{"formula": "LuAlO3", "sg": "Pnma", "xc": "DFT-PBEsol", "net moment [μB/formula unit]": 0.00}
{"formula": "RbNiCrCl6", "sg": "P312", "xc": "r2SCAN+U+rVV10", "magnetic moment [μB per formula unit]": 1.00}
{"formula": "PbSiO4", "sg": "I41/amd", "xc": "DFT-r2SCAN", "total magnetic moment [μB/formula unit]": 0.00}
{"formula": "Ba2CoNbO6", "sg": "P4/mmm", "xc": "DFT (LDA)", "remark": "another spin order may be lower", "total magnetic moment [μB/formula unit]": 3.12}
{"formula": "RuCoMnNi", "sg": "Pmmm", "xc": "DFT-PBEsol", "remark": "another spin order may be lower", "net magnetic moment [μB per formula unit]": 1.99}
{"formula": "MgCu3", "sg": "R3m", "xc": "DFT-r2SCAN", "magnetic moment [μB per formula unit]": 0.00}
{"formula": "Cs2Hg3I8", "sg": "Cm", "xc": "DFT-PBE", "net moment per formula unit [μB]": 0.00}
{"formula": "PbCd7Te8", "sg": "F-43m", "xc": "r2SCAN+rVV10", "net moment [μB/formula unit]": 0.00}
{"formula": "Ta2AsO6F", "sg": "Imma", "xc": "DFT-r2SCAN", "net moment [μB/formula unit]": 0.00}
{"formula": "Sc4SbS2", "sg": "Cmcm", "xc": "DFT-r2SCAN", "magnetic moment [μB/formula unit]": 0.00}
{"formula": "ZnGeN2", "sg": "I-42d", "xc": "DFT-r2SCAN", "total magnetic moment [μB per formula unit]": 0.00}
{"formula": "LuAlF6", "sg": "C2/m", "xc": "DFT-r2SCAN", "total spin moment [μB/formula unit]": 0.00}
{"formula": "Sc2CBrCl", "sg": "P3m1", "xc": "r2SCAN+rVV10", "magnetic moment [μB per formula unit]": 0.00}
{"formula": "LaAm4N5", "sg": "I4/m", "xc": "DFT-r2SCAN", "total spin moment per formula unit [μB]": 24.0}
{"formula": "BaSrC3", "sg": "C2/m", "xc": "DFT-r2SCAN", "magnetic moment [μB/formula unit]": 0.00}
{"formula": "CsLaRh4Ge4", "sg": "P4/nmm", "xc": "DFT-r2SCAN", "total magnetic moment per formula unit [Bohr magnetons]": 0.00}